Simulation summary

orthorhombic Co₁₄NiGe (space group Amm2)
functional: DFT (r2SCAN)
site moments (Ni): 0.57 μB
site moments (Ge): -0.03 μB